Simulation summary

Within DFT-r2SCAN, Zr2AuZn6 (P-3m1, #164) is found to have a formation enthalpy of -0.29 eV/atom.
α-BaZn2As2 (Pnma) was studied in DFT-PBE, where its formation enthalpy equals -0.69 eV/atom.
Within DFT-r2SCAN, BiMoO4 (P2_1/c, #14) is found to have a formation enthalpy of -1.79 eV/atom.
Si5CGe4 (R3m, #160) was studied in DFT-HSE06, where its formation enthalpy equals 0.26 eV/atom.
Within DFT-r2SCAN, WRe2C (P3m1, #156) is found to have a formation enthalpy of 0.00 eV/atom.
La5Au2Ge2 (Cmce, #64) was studied in DFT-r2SCAN, where its formation enthalpy equals -0.84 eV/atom.
Within r²SCAN+rVV10, Na3Sr2PaTe6 (C2/m) is found to have a formation enthalpy of -1.43 eV/atom.
Mg8ScAl15Ge8N32 (I-4) was studied in r²SCANh, where its formation enthalpy equals -1.16 eV/atom.
Within DFT-PBEsol, CaIr2SiGe (I4mm) is found to have a formation enthalpy of -0.82 eV/atom.
Within TPSS, Ta4Co3 (P6/mmm, #191) is found to have a formation enthalpy of -0.18 eV/atom.
Measurements on In2Te3 (F-43m) find a formation enthalpy of -47 kcal/mol (298 K). In2Te3 (P6122) was studied in r²SCANh, where its formation enthalpy equals -0.47 eV/atom.
Within DFT-r2SCAN, ScCo5Zn7 (Imm2, #44) is found to have a formation enthalpy of -0.14 eV/atom.
Within DFT-PBEsol, La2Co3AgSi4 (C222, #21) is found to have a formation enthalpy of -0.64 eV/atom.
TiCoB3 (Cmcm, #63) was studied in vdW-DF2, where its formation enthalpy equals -0.59 eV/atom.
Y2Cu3GaAl4 (P-4m2, #115) was studied in DFT-r2SCAN, where its formation enthalpy equals -0.49 eV/atom.
MgZnSn2Sb4 (I-4, #82) (3 + 3 superlattice) was studied in DFT-PBEsol, where its formation enthalpy equals -0.05 eV/atom.
ScRhGa5 (P4/mmm, #123) was studied in MS2, where its formation enthalpy equals -0.61 eV/atom.
Ag3Zn4Al4 (P-1, #2) was studied in DFT-r2SCAN, where its formation enthalpy equals 0.02 eV/atom.
AlB2-type ScZn2 was studied in RPA@r²SCAN, where its formation enthalpy equals -0.35 eV/atom.
BaAl2As2 (R-3m, #166) was studied in DFT-PBEsol, where its formation enthalpy equals -0.63 eV/atom.
Within BEEF-vdW, SrCuTeO6 (P-31c) is found to have a formation enthalpy of -1.31 eV/atom.
Within DFT-r2SCAN, Ca3NiZn (C2/m, #12) is found to have a formation enthalpy of -0.09 eV/atom.
Y3Pt8Au (R3m, #160) was studied in DFT-r2SCAN, where its formation enthalpy equals -1.02 eV/atom.
Within r²SCAN+rVV10, C10H18CaO5 (P-1, #2) is found to have a formation enthalpy of -0.63 eV/atom.
La2Pd5Ga5 (Pmmm) was studied in DFT-r2SCAN, where its formation enthalpy equals -0.81 eV/atom.
CsCuTe (C2/m) was studied in r²SCAN+rVV10, where its formation enthalpy equals -0.74 eV/atom.
CaHgO2 (R-3m, #166) was studied in DFT-r2SCAN, where its formation enthalpy equals -1.92 eV/atom.
Within r²SCAN+rVV10, double perovskite Cs2NaScCl6 (Fm-3m, #225) is found to have a formation enthalpy of -2.48 eV/atom.
Within r²SCAN+rVV10, KRaAs (Pnma, #62) is found to have a formation enthalpy of -0.89 eV/atom.
Within r²SCAN+rVV10, ZrI5 (P-1, #2) is found to have a formation enthalpy of -0.82 eV/atom.
Within DFT-PBEsol, In4Ni4Bi3Sb (P-43m, #215) is found to have a formation enthalpy of -0.08 eV/atom.
CsTlCu2Cl4 (I222, #23) was studied in r²SCAN+SOC, where its formation enthalpy equals -1.13 eV/atom.